DFT results

[r²SCAN] Au2SrGe2 (space group I4/mmm, no. 139): cell volume = 214.5 Å³, number of atoms in the cell = 10
[PET-OMAD-S (machine-learned potential)] nickeline (NiAs) (space group P63/mmc): cell volume = 55.88 Å³, number of atoms in the cell = 4
[r²SCAN] Al2S3 (space group Cc, no. 9): cell volume = 438.2 Å³, number of atoms in the cell = 20
[rev-vdW-DF2] Bi8TeSe3P2 (space group Pm, no. 6): cell volume = 409.5 Å³, number of formula units Z = 1, volume per atom = 29.25 Å³
[MACE-MPA-0 (machine-learned potential)] Ag6O2ClI (space group P4/mmm, no. 123): cell volume = 191.1 Å³, number of formula units Z = 1, volume per atom = 19.11 Å³
[EAM (force field)] W7Ta (space group Im-3m, no. 229): cell volume (16 atoms) = 256.9 Å³
[r2SCAN+U] FeCoCsO4 (space group C2, no. 5): cell volume (28 atoms) = 509.3 Å³, volume per atom = 18.19 Å³
[r2SCAN+rVV10] BiSn2Nb (space group C2/m, no. 12): cell volume (32 atoms) = 801.0 Å³